Simulation summary

Within r2SCAN, K1 Pa1 Rh1 S3 [Cmcm, orthorhombic] is found to have a Vzz at the K nucleus of 0.99 ×10²¹ V/m², an asymmetry parameter of the electric field gradient at K of 0.54, a magnitude of e²qQ/h at the K site of 1.44 MHz, a K NQR frequency ν_NQR (highest line) of 0.756 MHz, a Vzz at the Rh nucleus of -13.1 ×10²¹ V/m² and an asymmetry parameter of the electric field gradient at Rh of 0.75. Bi1 O6 Po1 Sr2 [P2₁/c, monoclinic] was studied in r2SCAN, where its Vzz at the Sr nucleus equals -5.43 ×10²¹ V/m², its asymmetry parameter of the electric field gradient at Sr equals 0.27, its magnitude of e²qQ/h at the Sr site equals 40.0 MHz, its Sr NQR frequency ν_NQR (highest line) equals 6.63 MHz, its Vzz at the Bi nucleus equals 4.15 ×10²¹ V/m² and its asymmetry parameter of the electric field gradient at Bi equals 0.82. Within r2SCAN, N4 Sc3 Ti1 [Cmmm, orthorhombic] is found to have a Vzz at the Ti nucleus of -0.67 ×10²¹ V/m², an asymmetry parameter of the electric field gradient at Ti of 0.64, a magnitude of e²qQ/h at the Ti site of 4.03 MHz and a Ti NQR frequency ν_NQR (highest line) of 0.825 MHz. C12H14N2O6S [C2/c] was studied in r²SCAN+rVV10, where its Vzz at the N nucleus equals -10.4 ×10²¹ V/m², its asymmetry parameter of the electric field gradient at N equals 0.19, its magnitude of e²qQ/h at the N site equals 5.13 MHz, its N NQR frequency ν_NQR (highest line) equals 4.10 MHz, its Vzz at the S nucleus equals -6.52 ×10²¹ V/m² and its asymmetry parameter of the electric field gradient at S equals 0.56. Ag1 S1 Se1 [P2/m, monoclinic] was studied in r2SCAN, where its Vzz at the Se nucleus equals 37.1 ×10²¹ V/m², its asymmetry parameter of the electric field gradient at Se equals 0.03, its Vzz at the S nucleus equals 17.3 ×10²¹ V/m², its asymmetry parameter of the electric field gradient at S equals 0.02, its magnitude of e²qQ/h at the S site equals 29.1 MHz and its S NQR frequency ν_NQR (highest line) equals 14.6 MHz. Ni3IrCu2 [Fddd] was studied in r2SCAN, where its Vzz at the Cu nucleus equals -0.44 ×10²¹ V/m², its magnitude of e²qQ/h at the Cu site equals 2.35 MHz and its Cu NQR frequency ν_NQR (highest line) equals 1.17 MHz. Within r2SCAN, Ga1 S5 Sc6 [C2/m, monoclinic] is found to have a Vzz at the Ga nucleus of 0.45 ×10²¹ V/m², an asymmetry parameter of the electric field gradient at Ga of 0.68, a magnitude of e²qQ/h at the Ga site of 1.86 MHz and a Ga NQR frequency ν_NQR (highest line) of 1.00 MHz. Within r²SCAN+U, O6 Sr2 V1 W1 [C2/m, monoclinic] is found to have a Vzz at the Sr nucleus of -1.89 ×10²¹ V/m², an asymmetry parameter of the electric field gradient at Sr of 0.68, a magnitude of e²qQ/h at the Sr site of 14.0 MHz, a Sr NQR frequency ν_NQR (highest line) of 2.24 MHz, a Vzz at the V nucleus of -5.94 ×10²¹ V/m² and an asymmetry parameter of the electric field gradient at V of 0.30.